DFT results

BEEF-vdW gives SnTi₂S₃Se₃ (P3m1) a unit cell volume of 217.4 Å³, a number of formula units Z of 1 and a volume per atom of 24.16 Å³.

DFT-PBE gives AlIn₆Sb₂As₅ (Cm) a cell volume V of 863.4 Å³, a number of formula units Z of 2 and a volume per atom of 30.84 Å³.

DFT-r2SCAN gives rhombohedral NiLaO₃ a unit cell volume (hexagonal axes, 30 atoms) of 338.4 Å³ and a volume per atom of 11.28 Å³.

DFT-r2SCAN gives NpNiTlS₃ (P2₁/m) a cell volume V of 302.4 Å³, a number of formula units Z of 2 and a volume per atom of 25.20 Å³.